When I4<sub>1</sub>/amd TbVO<sub>4</sub>(110) grown on 4H SiC(10-10) is calculated with r²SCAN+rVV10 with HSE06 band edges (remark: 4f levels left out), the VBM of TbVO<sub>4</sub> relative to SiC is -2.87 eV and the CBM of TbVO<sub>4</sub> relative to SiC is -1.55 eV.

When Mg<sub>8</sub>Au<sub>2</sub>Ga [C2/m] is calculated with r²SCAN, the Au 5d partial density of states at the Fermi level per eV per Au atom is 0.032, the Ga 4s partial density of states at the Fermi level per eV per Ga atom is 0.043 and the Ga 4p partial density of states at the Fermi level per eV per Ga atom is 0.54.

When barium fluorotitanate [R-3m] is calculated with HSE, the calculated smallest direct gap is 6.85 eV.

When Ba<sub>2</sub>TaMoO<sub>6</sub> [Fm-3m] is calculated with r²SCAN+U, the principal component of the electric field gradient at the oxygen site is 3.30 ×10²¹ V/m², the O-site field-gradient asymmetry parameter is 0.06, the unsigned quadrupole coupling constant (QCC) of O is 2.04 MHz and the highest nuclear quadrupole resonance frequency of oxygen is 0.612 MHz.

We ran r²SCAN on Sc<sub>2</sub>PdZn<sub>3</sub> [Fmmm] and found that its spectral reflectance R(λ) at 450 nm is 49 %, its spectral reflectance R(λ) at 550 nm is 51 %, its spectral reflectance R(λ) at 633 nm is 62 % and its spectral reflectance R(λ) at 650 nm is 65 %.

We ran r²SCAN on CaNi<sub>2</sub>Sb<sub>2</sub> [C2/m] and found that its Im ε<sub>inter</sub> at ħω = 3 eV is 11 and its Im ε<sub>inter</sub> at ħω = 5 eV is 7.0.

We ran r²SCAN on Ca<sub>4</sub>IrO<sub>6</sub> [R-3c] and found that its magnetic moment is 0.1 Bohr magnetons per atom.

We ran r²SCAN on Sr<sub>3</sub>W<sub>2</sub>O<sub>9</sub> [C2/c] and found that its static dielectric constant κ is 46.